compound  space group  case  theory  remark  result
wurtzite AlN  P63mc  Be on Al's site next to Zr on Al's site  HSE06  -  binding energy (positive if they attract) (Be_Al(0) + Zr_Al(+1) → Be_Al–Zr_Al(+1)) 0.20 eV; binding energy (positive if they attract) (Be_Al(-1) + Zr_Al(+1) → Be_Al–Zr_Al(0)) 0.76 eV; binding energy (positive if they attract) (Be_Al(-1) + Zr_Al(0) → Be_Al–Zr_Al(-1)) 0.34 eV
monoclinic gallium oxide  -  zirconium incorporated on the gallium sublattice paired with nitrogen incorporated on the oxygen sublattice  HSE06  -  binding energy (positive if they attract) (Fermi level at mid-gap) 0.02 eV; binding energy (positive if they attract) (Fermi level at the conduction band's bottom) 0.40 eV; binding energy (positive if they attract) (between neutral defects) 2.11 eV
cubic yttrium oxide  -  zirconium incorporated on the yttrium sublattice paired with zirconium incorporated on the yttrium sublattice  HSE06  -  binding energy (positive if they attract) (Zr_Y(+1) + Zr_Y(+1) → Zr_Y–Zr_Y(+2)) -0.31 eV; binding energy (positive if they attract) (Zr_Y(0) + Zr_Y(0) → Zr_Y–Zr_Y(0)) 0.28 eV; binding energy (positive if they attract) (Zr_Y(-1) + Zr_Y(0) → Zr_Y–Zr_Y(-1)) 0.18 eV; binding energy (positive if they attract) (Zr_Y(-1) + Zr_Y(-1) → Zr_Y–Zr_Y(-2)) -0.08 eV
ordered Hf$_{0.5}$Zr$_{0.5}$O$_{2}$  #7  tungsten incorporated on the hafnium sublattice paired with lanthanum incorporated on the hafnium sublattice, ordered alloy  r2SCAN  some electrons of La_Hf–W_Hf(-5) may be the host's own; La_Hf–W_Hf(-5) may not be converged; some electrons of W_Hf(-4) may be the host's own  binding energy (positive if they attract) (La_Hf(-1) + W_Hf(-4) → La_Hf–W_Hf(-5)) 0.14 eV
zinc oxide (ZnO)  -  hydrogen interstitial defect paired with sulfur incorporated on the oxygen sublattice  r2SCAN  -  binding energy (positive if they attract) (S_O(0) + H_i(+1) → S_O–H_i(+1)) 0.08 eV
β-silicon nitride  -  hydrogen interstitial defect paired with oxygen incorporated on the nitrogen sublattice  r2SCAN  the host may rearrange around O_N–H_i(0)  binding energy (positive if they attract) (O_N(+1) + H_i(-1) → O_N–H_i(0)) 2.68 eV
monoclinic hafnium oxide  -  indium incorporated on the hafnium sublattice paired with fluorine incorporated on the oxygen sublattice  HSE06  -  binding energy (positive if they attract) (Fermi level at mid-gap) 0.55 eV; binding energy (positive if they attract) (Fermi level at the conduction band's bottom) 1.24 eV; binding energy (positive if they attract) (between neutral defects) 5.50 eV
theta-alumina  -  hydrogen interstitial defect paired with gallium incorporated on the aluminum sublattice  HSE06  -  binding energy (positive if they attract) (Ga_Al(0) + H_i(+1) → Ga_Al–H_i(+1)) 0.05 eV; binding energy (positive if they attract) (Ga_Al(0) + H_i(-1) → Ga_Al–H_i(-1)) 0.07 eV
silicon (Si)  -  carbon interstitial defect paired with a substitutional boron impurity  HSE06  -  binding energy (positive if they attract) (Fermi level at the valence band's top) 1.97 eV; binding energy (positive if they attract) (Fermi level at mid-gap) 1.58 eV; binding energy (positive if they attract) (Fermi level at the conduction band's bottom) 0.89 eV; binding energy (positive if they attract) (between neutral defects) 2.15 eV
monoclinic zirconia  -  lanthanum incorporated on the zirconium sublattice paired with gallium incorporated on the zirconium sublattice  PBE0  the host may rearrange around Ga_Zr–La_Zr(0)  binding energy (positive if they attract) (Ga_Zr(0) + La_Zr(0) → Ga_Zr–La_Zr(0)) 1.99 eV
4H-silicon carbide  #186  fluorine interstitial defect paired with a native carbon interstitial  HSE06  -  binding energy (positive if they attract) (Fermi level at the conduction band's bottom) 0.12 eV
α-quartz silica  #154  oxygen-site vacancy paired with hafnium incorporated on the silicon sublattice  r2SCAN  -  binding energy (positive if they attract) (Hf_Si(0) + v_O(0) → Hf_Si–v_O(0)) 0.05 eV; binding energy (positive if they attract) (Hf_Si(0) + v_O(-1) → Hf_Si–v_O(-1)) 0.69 eV
monoclinic IGZO (InGaZnO$_{4}$)  #10  indium-site vacancy paired with lithium incorporated on the zinc sublattice, ordered alloy  PBE0  Li_Zn–v_In(-4) may not be converged; Li_Zn–v_In can rearrange into a lower defect  binding energy (positive if they attract) (Li_Zn(-1) + v_In(-3) → Li_Zn–v_In(-4)) -1.05 eV
zinc blende Si$_{0.5}$Ge$_{0.5}$  -  silicon-site vacancy paired with a germanium-site vacancy, ordered alloy  HSE06  v_Ge–v_Si can rearrange into a lower defect; v_Ge(0) can rearrange into a lower defect  binding energy (positive if they attract) (Fermi level at the valence band's top) 1.90 eV
indium phosphide (InP)  -  sulfur incorporated on the phosphorus sublattice paired with magnesium incorporated on the indium sublattice  HSE06  -  binding energy (positive if they attract) (Fermi level at the valence band's top) 0.61 eV; binding energy (positive if they attract) (Fermi level at mid-gap) 0.61 eV; binding energy (positive if they attract) (Fermi level at the conduction band's bottom) 0.61 eV; binding energy (positive if they attract) (between neutral defects) 1.96 eV
gallium phosphide (GaP)  -  sulfur incorporated on the phosphorus sublattice paired with oxygen incorporated on the phosphorus sublattice  HSE06  the host may rearrange around O_P–S_P(0)  binding energy (positive if they attract) (O_P(-1) + S_P(+1) → O_P–S_P(0)) 0.98 eV